Computed values

According to DFT-r2SCAN, ThPtAs (P3m1) has an energy above the convex hull of 0.0 meV per atom, a crystal binding energy relative to isolated atoms of 6.20 eV atom⁻¹, a DOS at the Fermi level of 0.61 per eV per atom, a γ_band of 4.32 mJ/(mol K²), a crystallographic density Dx of 12.76 g/cc and a formation enthalpy with spin-orbit coupling of -1.358 eV atom⁻¹.
According to DFT-r2SCAN, Y4PdBi (P2_1/m) has an energy above the convex hull of 62 meV per atom, a crystal binding energy relative to isolated atoms of 4.46 eV atom⁻¹, a DOS at the Fermi level of 0.72 per eV per atom, a γ_band of 10.20 mJ/(mol K²), a crystallographic density Dx of 6.49 g/cc and a formation enthalpy with spin-orbit coupling of -0.631 eV atom⁻¹.
According to DFT-r2SCAN, W2Ir3Zn (P4/mmm) has an energy above the convex hull of 3 meV per atom, a crystal binding energy relative to isolated atoms of 6.78 eV atom⁻¹, a DOS at the Fermi level of 0.42 per eV per atom, a γ_band of 5.88 mJ/(mol K²), a crystallographic density Dx of 19.29 g/cc and a formation enthalpy with spin-orbit coupling of -0.306 eV atom⁻¹.
At the DFT-r2SCAN level, Y2CoAu (P4/mmm) shows an energy above the convex hull of 35 meV per atom, a crystal binding energy relative to isolated atoms of 4.62 eV atom⁻¹, a DOS at the Fermi level of 0.50 per eV per atom, a γ_band of 4.72 mJ/(mol K²), a crystallographic density Dx of 8.44 g/cc and a formation enthalpy with spin-orbit coupling of -0.538 eV atom⁻¹.
At the DFT-r2SCAN level, Cu3Pt3Se8 (R-3m) shows an energy above the convex hull of 29 meV per atom, a crystal binding energy relative to isolated atoms of 3.83 eV atom⁻¹, a DOS at the Fermi level of 0.28 per eV per atom, a γ_band of 9.2 mJ/(mol K²), a crystallographic density Dx of 7.92 g/cc and a formation enthalpy with spin-orbit coupling of -0.329 eV atom⁻¹.
At the DFT-r2SCAN level, Nb6MnAl2 (P-62m) shows an energy above the convex hull of 120 meV per atom, a crystal binding energy relative to isolated atoms of 5.56 eV atom⁻¹, a DOS at the Fermi level of 0.75 per eV per atom, a γ_band of 15.84 mJ/(mol K²) and a crystallographic density Dx of 7.23 g/cc.
At the DFT-r2SCAN level, Co2Pt3 (I4/mmm) shows an energy above the convex hull of 1 meV per atom, a crystal binding energy relative to isolated atoms of 5.44 eV atom⁻¹, a DOS at the Fermi level of 0.68 per eV per atom, a γ_band of 8.05 mJ/(mol K²), a crystallographic density Dx of 16.98 g/cc and a formation enthalpy with spin-orbit coupling of -0.131 eV atom⁻¹.
According to DFT-r2SCAN, Au4Sn5Bi (Immm) has an energy above the convex hull of 97 meV per atom, a crystal binding energy relative to isolated atoms of 3.24 eV atom⁻¹, a DOS at the Fermi level of 0.45 per eV per atom, a γ_band of 10.7 mJ/(mol K²), a crystallographic density Dx of 10.12 g/cc and a formation enthalpy with spin-orbit coupling of -0.028 eV atom⁻¹.
According to DFT-r2SCAN, V4Cr3 (Cm) has an energy above the convex hull of 42 meV per atom, a crystal binding energy relative to isolated atoms of 4.12 eV atom⁻¹, a DOS at the Fermi level of 1.06 per eV per atom, a γ_band of 17.43 mJ/(mol K²) and a crystallographic density Dx of 6.73 g/cc.
According to DFT-r2SCAN, Ba2PdGe6 (P-3m1) has an energy above the convex hull of 69 meV per atom, a crystal binding energy relative to isolated atoms of 3.96 eV atom⁻¹, a DOS at the Fermi level of 0.26 per eV per atom, a γ_band of 5.49 mJ/(mol K²) and a crystallographic density Dx of 6.20 g/cc.
At the r²SCAN+rVV10 level, HfTaTe4 (P2/m) shows an energy above the convex hull of 54 meV per atom, a crystal binding energy relative to isolated atoms of 4.82 eV atom⁻¹, a DOS at the Fermi level of 0.45 per eV per atom, a γ_band of 6.30 mJ/(mol K²), a crystallographic density Dx of 8.17 g/cc and a formation enthalpy with spin-orbit coupling of -0.647 eV atom⁻¹.
According to DFT-r2SCAN, La2CuGe (P2_1/m) has an energy above the convex hull of 71 meV per atom, a crystal binding energy relative to isolated atoms of 4.48 eV atom⁻¹, a DOS at the Fermi level of 0.77 per eV per atom, a γ_band of 7.28 mJ/(mol K²) and a crystallographic density Dx of 6.52 g/cc.
According to r²SCAN+rVV10, CrNbSe5 (P2_1/m) has an energy above the convex hull of 0.0 meV per atom, a crystal binding energy relative to isolated atoms of 4.20 eV atom⁻¹, a DOS at the Fermi level of 0.23 per eV per atom, a γ_band of 3.85 mJ/(mol K²) and a crystallographic density Dx of 5.92 g/cc.
According to DFT-r2SCAN, VPd3Pt4 (I4/mmm) has an energy above the convex hull of 9 meV per atom, a crystal binding energy relative to isolated atoms of 5.24 eV atom⁻¹, a DOS at the Fermi level of 1.23 per eV per atom, a γ_band of 23.20 mJ/(mol K²), a crystallographic density Dx of 16.1 g/cc and a formation enthalpy with spin-orbit coupling of -0.278 eV atom⁻¹.
At the DFT-r2SCAN level, V4Mn5Ru (P4/mmm) shows an energy above the convex hull of 38 meV per atom, a crystal binding energy relative to isolated atoms of 4.30 eV atom⁻¹, a DOS at the Fermi level of 0.65 per eV per atom, a γ_band of 15.4 mJ/(mol K²) and a crystallographic density Dx of 7.20 g/cc.
At the r²SCAN+rVV10 level, AuSb3 (R-3m) shows an energy above the convex hull of 43 meV per atom, a crystal binding energy relative to isolated atoms of 3.05 eV atom⁻¹, a DOS at the Fermi level of 0.45 per eV per atom, a γ_band of 4.28 mJ/(mol K²), a crystallographic density Dx of 9.15 g/cc and a formation enthalpy with spin-orbit coupling of 0.000 eV atom⁻¹.
According to r²SCAN+U, Cu3Mn3Te2O16 (Cm) has an energy above the convex hull of 83 meV per atom, a DOS at the Fermi level of 0.18 per eV per atom, a γ_band of 10.1 mJ/(mol K²), a crystallographic density Dx of 5.40 g/cc and a formation enthalpy with spin-orbit coupling of -1.189 eV atom⁻¹.
At the r²SCAN+rVV10 level, RbPaPo3 (P63/mmc) shows an energy above the convex hull of 54 meV per atom, a crystal binding energy relative to isolated atoms of 3.79 eV atom⁻¹, a DOS at the Fermi level of 0.17 per eV per atom, a γ_band of 1.95 mJ/(mol K²), a crystallographic density Dx of 7.25 g/cc and a formation enthalpy with spin-orbit coupling of -0.761 eV atom⁻¹.
According to DFT-r2SCAN, LaAu2Ge2 (I4/mmm) has an energy above the convex hull of 0.0 meV per atom, a crystal binding energy relative to isolated atoms of 4.35 eV atom⁻¹, a DOS at the Fermi level of 0.27 per eV per atom, a γ_band of 3.20 mJ/(mol K²), a crystallographic density Dx of 10.75 g/cc and a formation enthalpy with spin-orbit coupling of -0.655 eV atom⁻¹.
According to DFT-r2SCAN, Ba2CaIr4Ge4 (Cmcm) has an energy above the convex hull of 0.0 meV per atom, a crystal binding energy relative to isolated atoms of 5.29 eV atom⁻¹, a DOS at the Fermi level of 0.46 per eV per atom, a γ_band of 11.8 mJ/(mol K²), a crystallographic density Dx of 9.57 g/cc and a formation enthalpy with spin-orbit coupling of -0.711 eV atom⁻¹.
According to DFT-r2SCAN, Pa2MgIr2 (P4/mbm) has an energy above the convex hull of 3 meV per atom, a crystal binding energy relative to isolated atoms of 6.51 eV atom⁻¹, a DOS at the Fermi level of 0.99 per eV per atom, a γ_band of 11.70 mJ/(mol K²), a crystallographic density Dx of 13.72 g/cc and a formation enthalpy with spin-orbit coupling of -0.805 eV atom⁻¹.
At the DFT-r2SCAN level, Y3CoNi3 (C2/m) shows an energy above the convex hull of 62 meV per atom, a crystal binding energy relative to isolated atoms of 4.70 eV atom⁻¹, a DOS at the Fermi level of 0.64 per eV per atom, a γ_band of 10.50 mJ/(mol K²) and a crystallographic density Dx of 6.27 g/cc.
According to DFT-r2SCAN, NiPt2Zn3 (P4/mmm) has an energy above the convex hull of 22 meV per atom, a crystal binding energy relative to isolated atoms of 3.90 eV atom⁻¹, a DOS at the Fermi level of 0.24 per eV per atom, a γ_band of 3.36 mJ/(mol K²), a crystallographic density Dx of 13.42 g/cc and a formation enthalpy with spin-orbit coupling of -0.470 eV atom⁻¹.
At the DFT-r2SCAN level, BaSrAu2P2 (P-3m1) shows an energy above the convex hull of 1 meV per atom, a crystal binding energy relative to isolated atoms of 3.95 eV atom⁻¹, a DOS at the Fermi level of 0.08 per eV per atom, a γ_band of 1.08 mJ/(mol K²), a crystallographic density Dx of 7.71 g/cc and a formation enthalpy with spin-orbit coupling of -1.054 eV atom⁻¹.